Compound; Space group; Functional; Total moment μ_tot [μB per formula unit]
Cs2NaSbSe4; Fddd; r2SCAN+rVV10; 0.00
Lu2TeO6; P21212; r2SCAN+rVV10; 0.00
ZrCo3Ga2; P-3m1; r2SCAN; 0.00
SrNb4O6; P4/mmm; r2SCAN; 0.00